DFT results

Zn3SeS2 (space group Cc), electrons by HSE06+SOC → thermopower at 300 K for a doping level of 1e+18 cm⁻³ -274 uV/K, thermopower at 300 K for a doping level of 1e+19 cm⁻³ -107 uV/K, thermopower at 300 K for a doping level of 1e+20 cm⁻³ -27 uV/K
X2 phase yttrium oxyorthosilicate, electrons by HSE06+SOC → thermopower at 300 K for a doping level of 1e+18 cm⁻³ -418 uV/K, thermopower at 300 K for a doping level of 1e+19 cm⁻³ -226 uV/K, thermopower at 300 K for a doping level of 1e+20 cm⁻³ -78 uV/K, thermopower at 300 K for a doping level of 1e+21 cm⁻³ -11 uV/K
rhombohedral TmNaS$_{2}$ (space group R-3m), electrons by r2SCAN+SOC → thermopower at 300 K for a doping level of 1e+18 cm⁻³ -535 uV/K, thermopower at 300 K for a doping level of 1e+19 cm⁻³ -339 uV/K, thermopower at 300 K for a doping level of 1e+20 cm⁻³ -156 uV/K, thermopower at 300 K for a doping level of 1e+21 cm⁻³ -43 uV/K
orthorhombic Tl$_{2}$P$_{2}$S$_{6}$ (space group Immm), electrons by HSE06+SOC → thermopower at 300 K for a doping level of 1e+18 cm⁻³ -601 uV/K, thermopower at 300 K for a doping level of 1e+19 cm⁻³ -404 uV/K, thermopower at 300 K for a doping level of 1e+20 cm⁻³ -216 uV/K, thermopower at 300 K for a doping level of 1e+21 cm⁻³ -67 uV/K
C-type lanthanum sesquioxide, holes by r2SCAN+SOC → thermopower at 300 K for a doping level of 1e+18 cm⁻³ 605 uV/K, thermopower at 300 K for a doping level of 1e+19 cm⁻³ 408 uV/K, thermopower at 300 K for a doping level of 1e+20 cm⁻³ 221 uV/K, thermopower at 300 K for a doping level of 1e+21 cm⁻³ 77 uV/K
orthorhombic In$_{2}$SiF$_{6}$ (space group Fmmm), holes by HSE06+SOC → thermopower at 300 K for a doping level of 1e+18 cm⁻³ 526 uV/K, thermopower at 300 K for a doping level of 1e+19 cm⁻³ 328 uV/K, thermopower at 300 K for a doping level of 1e+20 cm⁻³ 142 uV/K, thermopower at 300 K for a doping level of 1e+21 cm⁻³ 33 uV/K
h-BN (space group P63/mmc), electrons by r2SCAN+SOC → thermopower at 300 K for a doping level of 1e+18 cm⁻³ -480 uV/K, thermopower at 300 K for a doping level of 1e+19 cm⁻³ -285 uV/K, thermopower at 300 K for a doping level of 1e+20 cm⁻³ -115 uV/K, thermopower at 300 K for a doping level of 1e+21 cm⁻³ -33 uV/K
Cu2Ga2SeS3 (space group C2), holes by HSE06+SOC → thermopower at 300 K for a doping level of 1e+18 cm⁻³ 488 uV/K, thermopower at 300 K for a doping level of 1e+19 cm⁻³ 299 uV/K, thermopower at 300 K for a doping level of 1e+20 cm⁻³ 153 uV/K, thermopower at 300 K for a doping level of 1e+21 cm⁻³ 69 uV/K